Calculated properties

r²SCAN with HSE06 band edges run on KPO3 (potassium metaphosphate) (P2_1/c), Li(i) center, in the growth environment that most promotes this defect (remark: further charges may be stable) finished: formation energy at the VBM for charge state +1 = -3.13 eV
r²SCAN+rVV10 with HSE06 band edges run on Ag2CdSiSe4 (I-42m), Fe(Cd) center, in the growth environment that most promotes this defect finished: formation energy at the VBM for charge state +1 = 0.02 eV, formation energy at the VBM for charge state 0 = 0.20 eV, formation energy at the VBM for charge state -1 = 2.06 eV